DFT results

| Formula | Symmetry | Method | E above hull [meV/atom] | E_coh [eV/atom] | Mass per unit volume [g/cm3] |
|---|---|---|---|---|---|
| In2AlF5 | I4mm | r²SCAN+rVV10 | 152 | 4.43 | 3.92 |
| C20H28N6O6 | P-1 | r²SCAN+rVV10 | 157 | 4.73 | 1.47 |